Ba2V(BO3)2 in C2/m; r²SCAN+U; cell volume per atom: 13 Å^3/atom